SrPbSCl2 (space group P2/m) | r2SCAN+rVV10 | mean distance from the Pb site to its 6 nearest neighbours: 2.948 Å